First-principles data

compound  space group  functional  remark  maximum local magnetic moment [μB]  spontaneous magnetization [T]  energy advantage of parallel spin alignment over the best alternative arrangement [meV per magnetic atom]
NbZnF₆  P1̄  r²SCAN  the magnetic order is undecided  0.49  0.00  -1
HfGdLiO₄  Pnma  r²SCAN  the magnetic order is undecided  6.85  0.00  0.0